First-principles data

* AuInPd₂ (space group P4/mmm, #123): HSE12s computed band gap E_g 0.00 eV
* InPdPt₂Zn₂Zr₃ (space group Amm2, #38): DFT (r2SCAN) magnitude of the Zn quadrupole coupling constant 4.25 MHz, highest NQR transition frequency for Zn 1.15 MHz, V_zz(In) 6.10 ×10²¹ V/m², In-site field-gradient asymmetry parameter 0.82, magnitude of the In quadrupole coupling constant 114 MHz, highest NQR transition frequency for In 17.9 MHz
* Ca₂Sb (space group I4/mmm, #139), point defect O_Sb, in the growth environment that most promotes this defect: r2SCAN+rVV10 with HSE06 band edges (remark: further charges may be stable) ΔE_f(q = +1) with the Fermi energy at the VBM 2.53 eV, ΔE_f(q = -1) with the Fermi energy at the VBM 3.48 eV
* Al₂Cu₂Rh (space group P4/m, #83): PET-MAD-S 1.6 (machine-learned potential) (remark: doubtful: it relaxed to a cell whose proportions differ from the given one's by over 8%) volume per atom 12.8 Å3/atom
* HMnPd₄ (space group Amm2, #38): DFT (r2SCAN) net magnetization 0.82 μ_B/atom
* GaPdRh₂ (space group I4/mmm, #139): DFT-PBEsol θ_D from elastic constants 348.5 K
* In₇Mg₄Zn (space group P3̄m1, #164): DFT (r2SCAN) C11 58.4 GPa, C12 36.2 GPa, C13 43.5 GPa, C33 71.3 GPa, C44 21.4 GPa, C14 -1.3 GPa
* O₁₅Pt₂V₈ (space group C2/c, #15): r2SCAN+U computed band gap E_g 0.46 eV